Computed values

- Sr8PtCu2 (C2/m): r2SCAN+rVV10 mean net atomic charge of Sr from Bader analysis 0.71 e, mean net atomic charge of Pt from Bader analysis -2.43 e, mean net atomic charge of Cu from Bader analysis -1.64 e
- As4 Cd1 Ga2 Sn1 (I-4): r2SCAN+rVV10 volume 25.0 Å^3/atom